Q: What does r2SCAN meta-GGA give for Y3Mg3Pd2Pt (P-62m)?
A: The asymmetry parameter η of the Y EFG tensor is 0.47, the V$_{zz}$ at the Mg nucleus is 0.86 ×10²¹ V/m², the asymmetry parameter η of the Mg EFG tensor is 0.07, the Mg quadrupolar coupling constant C$_{Q}$ (absolute value) is 4.14 MHz and the position of the highest-frequency peak in the magnesium NQR spectrum is 1.24 MHz.

Task: estimate the r2SCAN meta-GGA result for GdIrCu (#74).
Answer: asymmetry parameter η of the Gd EFG tensor 0.24, V$_{zz}$ at the Cu nucleus -5.32 ×10²¹ V/m² and asymmetry parameter η of the Cu EFG tensor 0.72

Q: What does r2SCAN meta-GGA give for SrCaAu$_{2}$Ge$_{2}$ (#164)?
A: The asymmetry parameter η of the Ge EFG tensor is 0.00.

Task: estimate the r2SCAN meta-GGA result for CaPt$_{3}$AuB (#191).
Answer: asymmetry parameter η of the B EFG tensor 0.00

Task: estimate the r2SCAN+rVV10 result for Li$_{2}$RuBr$_{6}$ (#162).
Answer: asymmetry parameter η of the Br EFG tensor 0.26, Br quadrupolar coupling constant C$_{Q}$ (absolute value) 265 MHz and position of the highest-frequency peak in the bromine NQR spectrum 134 MHz

Task: estimate the r2SCAN meta-GGA result for Li$_{4}$CaYb$_{2}$As$_{2}$P$_{2}$ (#71).
Answer: asymmetry parameter η of the As EFG tensor 0.40, As quadrupolar coupling constant C$_{Q}$ (absolute value) 38.7 MHz, position of the highest-frequency peak in the arsenic NQR spectrum 19.8 MHz, V$_{zz}$ at the P nucleus 11.0 ×10²¹ V/m² and asymmetry parameter η of the P EFG tensor 0.11

Q: What does r2SCAN meta-GGA give for RhPtAl$_{2}$ (#123)?
A: The asymmetry parameter η of the Rh EFG tensor is 0.00, the V$_{zz}$ at the Al nucleus is 0.24 ×10²¹ V/m², the asymmetry parameter η of the Al EFG tensor is 0.00, the Al quadrupolar coupling constant C$_{Q}$ (absolute value) is 0.843 MHz and the position of the highest-frequency peak in the aluminum NQR spectrum is 0.253 MHz.

Q: What does r2SCAN meta-GGA give for ordered Ba$_{0.125}$Sr$_{0.125}$Ca$_{0.75}$ (#187)?
A: The asymmetry parameter η of the Ba EFG tensor is 0.00 and the asymmetry parameter η of the Sr EFG tensor is 0.00.

Task: estimate the r2SCAN meta-GGA result for Sc$_{2}$Rh$_{4}$Ir$_{2}$B (#139).
Answer: asymmetry parameter η of the B EFG tensor 0.00, B quadrupolar coupling constant C$_{Q}$ (absolute value) 0.422 MHz and position of the highest-frequency peak in the boron NQR spectrum 0.211 MHz

Task: estimate the r2SCAN meta-GGA result for Ni$_{2}$PdPt$_{2}$ (#12).
Answer: asymmetry parameter η of the Ni EFG tensor 0.99, Ni quadrupolar coupling constant C$_{Q}$ (absolute value) 9.67 MHz, position of the highest-frequency peak in the nickel NQR spectrum 5.57 MHz, V$_{zz}$ at the Pd nucleus -2.09 ×10²¹ V/m² and asymmetry parameter η of the Pd EFG tensor 0.79

Q: What does r2SCAN meta-GGA give for HfIr$_{3}$Ga$_{2}$ (#123)?
A: The asymmetry parameter η of the Hf EFG tensor is 0.00, the V$_{zz}$ at the Ga nucleus is -1.07 ×10²¹ V/m² and the asymmetry parameter η of the Ga EFG tensor is 0.00.

Task: estimate the r2SCAN meta-GGA result for HfZrAu$_{2}$Ge$_{4}$ (#99).
Answer: asymmetry parameter η of the Hf EFG tensor 0.00, V$_{zz}$ at the Zr nucleus 0.44 ×10²¹ V/m² and asymmetry parameter η of the Zr EFG tensor 0.00

Q: What does r2SCAN+rVV10 give for MnIrSb$_{6}$ (#12)?
A: The asymmetry parameter η of the Mn EFG tensor is 0.96, the Mn quadrupolar coupling constant C$_{Q}$ (absolute value) is 4.99 MHz and the position of the highest-frequency peak in the manganese NQR spectrum is 1.33 MHz.

Q: What does r2SCAN meta-GGA give for Y2MgZn (P4/mmm)?
A: The asymmetry parameter η of the Zn EFG tensor is 0.00, the Zn quadrupolar coupling constant C$_{Q}$ (absolute value) is 1.00 MHz and the position of the highest-frequency peak in the zinc NQR spectrum is 0.300 MHz.

Task: estimate the r2SCAN meta-GGA result for YPd12B4 (Im-3).
Answer: asymmetry parameter η of the B EFG tensor 0.00, B quadrupolar coupling constant C$_{Q}$ (absolute value) 0.097 MHz and position of the highest-frequency peak in the boron NQR spectrum 0.049 MHz

Q: What does r2SCAN meta-GGA give for LiBaAgAs$_{2}$ (#119)?
A: The asymmetry parameter η of the Ag EFG tensor is 0.00, the V$_{zz}$ at the As nucleus is 27.9 ×10²¹ V/m², the asymmetry parameter η of the As EFG tensor is 0.59, the As quadrupolar coupling constant C$_{Q}$ (absolute value) is 210 MHz and the position of the highest-frequency peak in the arsenic NQR spectrum is 111 MHz.

Q: What does r2SCAN+rVV10 give for SnSb$_{2}$Te$_{4}$ (#166)?
A: The asymmetry parameter η of the Sn EFG tensor is 0.00.

Task: estimate the r2SCAN meta-GGA result for Ag$_{2}$AuIn (#139).
Answer: asymmetry parameter η of the Ag EFG tensor 0.23, V$_{zz}$ at the In nucleus 1.23 ×10²¹ V/m², asymmetry parameter η of the In EFG tensor 0.17, In quadrupolar coupling constant C$_{Q}$ (absolute value) 22.9 MHz and position of the highest-frequency peak in the indium NQR spectrum 3.81 MHz

Task: estimate the r2SCAN meta-GGA result for LaCuAuSi$_{2}$ (#119).
Answer: asymmetry parameter η of the La EFG tensor 0.00, V$_{zz}$ at the Cu nucleus -1.48 ×10²¹ V/m² and asymmetry parameter η of the Cu EFG tensor 0.00

Q: What does r2SCAN meta-GGA give for Hf$_{3}$Au$_{4}$Ge$_{2}$ (#189)?
A: The asymmetry parameter η of the Hf EFG tensor is 0.01, the V$_{zz}$ at the Ge nucleus is -7.28 ×10²¹ V/m² and the asymmetry parameter η of the Ge EFG tensor is 0.00.

Task: estimate the r2SCAN meta-GGA result for Ba6RhP (R-3).
Answer: asymmetry parameter η of the Ba EFG tensor 0.26 and asymmetry parameter η of the Rh EFG tensor 0.00

Q: What does r2SCAN meta-GGA give for Hf$_{2}$RuIr (#123)?
A: The asymmetry parameter η of the Hf EFG tensor is 0.00 and the asymmetry parameter η of the Ru EFG tensor is 0.00.

Task: estimate the r2SCAN meta-GGA result for Li$_{2}$SrAg$_{2}$Sb$_{2}$ (#166).
Answer: asymmetry parameter η of the Ag EFG tensor 0.00, V$_{zz}$ at the Sb nucleus -8.91 ×10²¹ V/m², asymmetry parameter η of the Sb EFG tensor 0.00, Sb quadrupolar coupling constant C$_{Q}$ (absolute value) 117 MHz and position of the highest-frequency peak in the antimony NQR spectrum 35.1 MHz

Task: estimate the r2SCAN+U result for Li$_{4}$SrCu$_{3}$F$_{12}$ (#204).
Answer: asymmetry parameter η of the Cu EFG tensor 0.13, Cu quadrupolar coupling constant C$_{Q}$ (absolute value) 86.1 MHz, position of the highest-frequency peak in the copper NQR spectrum 43.2 MHz, V$_{zz}$ at the F nucleus 7.40 ×10²¹ V/m² and asymmetry parameter η of the F EFG tensor 0.16

Task: estimate the r2SCAN meta-GGA result for Lu$_{2}$HgS$_{4}$ (#227).
Answer: asymmetry parameter η of the S EFG tensor 0.00, S quadrupolar coupling constant C$_{Q}$ (absolute value) 13.2 MHz and position of the highest-frequency peak in the sulfur NQR spectrum 6.62 MHz